Computed values

| formula | space group | functional | remark | d15 [pC/N] | d24 [pC/N] | d31 [pC/N] | d32 [pC/N] | d33 [pC/N] |
|---|---|---|---|---|---|---|---|---|
| orthorhombic NaGe3P3 | Pmc2_1 | r2SCAN | signs depend on the cell's orientation | -4.0 | -9.5 | -2.3 | -6.1 | 9.7 |